Crystal, Symmetry, System, Method, Remark, Calculated electronic band gap [eV]
W₂CaSrO₈, #82, -, B3LYP, -, 6.14
garnet-type Tm₂Sr₃Ge₃O₁₂, -, -, DFT-HSE06, 4f levels left out, 5.08
PbCd₄STe₄, #160, -, ωB97X, "doubtful: the k-mesh, or the interpolation on it, may be too coarse", 7.29
C₁₃H₂₀O₂, #9, -, DFT-HSE06, -, 5.75
La3FeO6, Cmc21, spins ferromagnetic, DFT-HSE06, -, 4.16
MgBiCsSe₃, #11, -, DFT-HSE06, -, 2.24
Cu₂BaH₄, #9, -, DFT-HSE06, -, 2.20
Ti₇MgLa₁₀O₃₀, #143, -, DFT-HSE06, -, 3.80
Au₄MnSc, #123, -, HSEsol, -, 0.00
NbLiSeO₆, #146, -, GLLB-SC, -, 3.45
In₄Ca₃O₉, #155, -, DFT-PBEsol, -, 1.74
Y3Pt2Ga9, Immm, -, DFT-r2SCAN, -, 0.00
Ir2Si, P-62m, -, HISS, -, 0.00
Ag₃Ca₂, #64, -, DFT-r2SCAN, -, 0.00
CdZn₃As₄P₄, #1, -, DFT-HSE06, -, 1.23
CuCs₅O₂Te, #123, -, RS-DDH, -, 2.88
AgY₂PO₂, #194, -, DFT-r2SCAN, -, 0.00
ScCu₂YO₂Se₂, #99, -, DFT-HSE06, -, 2.19
Sr4Ni3P, Pmm2, -, DFT-HSE06, -, 0.00
ZrSc₃Li₃Se₈, #166, -, DFT-HSE06, -, 1.66
TiCr₄Se₈, #164, -, DFT-HSE06, -, 0.00
2H-CoCuO₂, -, -, DFT-PBEsol, -, 0.43
TbLiS2, R-3m, -, DFT-HSE06, -, 2.49
In₂CaSiO₆, #9, ε_biax = -2.4% in the (001) plane, EV93, -, 2.77
Cs₃SbO₄, #44, at the lattice parameters of Cs₃BiO₄, mBJ, -, 4.96
Ca4ScGaAl2O10, P21/c, -, DFT-HSE06, -, 4.68
HfSrSb, #139, -, v2-sregTM, -, 0.00
SrV₂O₁₀P₂, #43, -, r2SCAN+U, -, 1.64
Sn₃FeSr, #107, -, DFT-r2SCAN, -, 0.00
ZrGaTlCl₆, #163, -, DFT-HSE06, -, 3.36
In₅NiTi, #123, -, HSE12, -, 0.00
Tutton salt Tl₂Mg(SO₄)₂·6H₂O, -, -, DFT-HSE06, -, 6.11